Simulation summary

Calculations on a Sr-on-Ta antisite in monoclinic TaSr2N3 (#15) with r2SCAN with HSE06 band edges yield an emission FWHM at 300 K for hole capture in charge state -3 of 0.43 eV. With r2SCAN with HSE06 band edges, we obtain for Li incorporated on the Mg sublattice in monoclinic MgTi2O10P2 (#14) (remark: further charges may be stable) an emission FWHM at 300 K for electron capture in charge state 0 of 0.82 eV. With r2SCAN with HSE06 band edges, we obtain for Cr incorporated on the Zn sublattice in cubic ordered Cd0.25Zn0.75Se (#215) an emission FWHM at 300 K for electron capture in charge state +1 of 0.31 eV. Calculations on Cr incorporated on the W sublattice in 2H-tungsten(IV) selenide (#194) with r2SCAN+rVV10 with HSE06 band edges yield an emission FWHM at 300 K for hole capture in charge state -1 of 0.21 eV.